{"compound": "Au3Ga", "space_group": "Imm2", "method": "r2SCAN", "C_abs/V of a small sphere in water (400–700 nm) [μm²/μm³]": 20, "C_abs/V of a small sphere in water (700–1350 nm) [μm²/μm³]": 2.5}
{"compound": "LaS2", "space_group": "Pnma", "system": "evaluated at temperature T = 300 K", "method": "r2SCAN", "median phonon mean free path for heat conduction [nm]": 22, "median heat-carrier speed [km s⁻¹]": 2.6, "thermal-conductivity-weighted median phonon lifetime [ps]": 8.7}